A Ca–Li defect pair (Ca_Ga–Li_Ga) in beta-Ga2O3 (C2/m) was studied in PBE0, where its Eb ((Ca_Ga-Li_Ga)⁰ formed from Ca_Ga⁻ + Li_Ga⁺, > 0 is attractive) equals 1.55 eV, its Eb ((Ca_Ga-Li_Ga)⁻ formed from Ca_Ga⁻ + Li_Ga⁰, > 0 is attractive) equals 0.95 eV, its Eb ((Ca_Ga-Li_Ga)²⁻ formed from Ca_Ga⁻ + Li_Ga⁻, > 0 is attractive) equals 0.11 eV and its Eb ((Ca_Ga-Li_Ga)³⁻ formed from Ca_Ga⁻ + Li_Ga²⁻, > 0 is attractive) equals -0.88 eV.